Compound, Symmetry, Case, Theory, Average electron effective mass [m₀]
ClI2U, Cmcm, -, r²SCAN+rVV10, 0.74
FeGe2NaO6, C2/c, -, r²SCAN+U, 44.00
AgCrF6Ni, P-31c, -, r²SCAN+U, 3.30
N2Se2Sr5, C2/m, -1.5% biaxial strain in the (001) plane, DFT-HSE06, 0.28
CoSCl, C2/m, -, r²SCAN+rVV10, 0.85
Ge2HgO5, P-1, -, DFT-r2SCAN, 0.25
C5H11NO, P2_1/c, -, r²SCAN+rVV10, 16.00
C20H22F4O6S2, C2, -, r²SCAN+rVV10, 4.60